Tl3CeCl7 (space group Cm) was studied in HSE, where its calculated E_g^dir equals 1.91 eV, its bandgap calculated with spin–orbit coupling (SOC) equals 1.74 eV and its calculated lowest direct bandgap including spin-orbit interaction equals 1.75 eV.